First-principles data

Task: estimate the r2SCAN meta-GGA result for Ga₆Zn₆Mg [P6/mmm].
Answer: DOS(EF) 0.30 per eV per atom

Task: estimate the r2SCAN meta-GGA result for Zn₂CuLa [F4̄3m].
Answer: DOS(EF) 0.37 per eV per atom

Q: What does r2SCAN+rVV10 give for PdNi₅Se₁₂ [C2/m]?
A: The DOS(EF) is 0.40 per eV per atom.

Task: estimate the r2SCAN meta-GGA result for full-Heusler SnTiCo₂.
Answer: DOS(EF) 0.21 per eV per atom

Q: What does r2SCAN meta-GGA give for CoSc₂ [I4/mmm]?
A: The DOS(EF) is 0.40 per eV per atom.

Task: estimate the r2SCAN meta-GGA result for AlAu₂Cu₄ [Cmmm].
Answer: DOS(EF) 0.34 per eV per atom

Task: estimate the r2SCAN+U result for YNi4Au3O12 [Im-3].
Answer: DOS(EF) 0.17 per eV per atom

Task: estimate the r2SCAN meta-GGA result for CoZr₆P₂ [P6̄2m].
Answer: DOS(EF) 0.90 per eV per atom

Q: What does r2SCAN meta-GGA give for La2YPd2AgIn3 [Amm2]?
A: The DOS(EF) is 0.58 per eV per atom.

Task: estimate the r2SCAN meta-GGA result for Al₂Pt₃Y [P6₃/mmc].
Answer: DOS(EF) 0.27 per eV per atom

Task: estimate the r2SCAN meta-GGA result for Sn₄InCu₃Sr₂ [P4̄m2].
Answer: DOS(EF) 0.30 per eV per atom

Task: estimate the r2SCAN meta-GGA result for Ni₃VTi₄ [P4/mmm].
Answer: DOS(EF) 1.12 per eV per atom

Task: estimate the r2SCAN meta-GGA result for Ni₄La₃Sb₄ [Immm].
Answer: DOS(EF) 0.43 per eV per atom

Task: estimate the r2SCAN+rVV10 result for Bi₂Hg [I4/mmm].
Answer: DOS(EF) 0.43 per eV per atom

Task: estimate the r2SCAN meta-GGA result for NbHfAs [Pnma].
Answer: DOS(EF) 0.47 per eV per atom

Task: estimate the r2SCAN meta-GGA result for AuCo₂V₂ [P4/mbm].
Answer: DOS(EF) 0.80 per eV per atom